Simulation summary

Hf2TiS2Se4 [C2/m] by r²SCAN+D3(BJ) → unit cell volume 418.3 Å³, number of formula units Z 2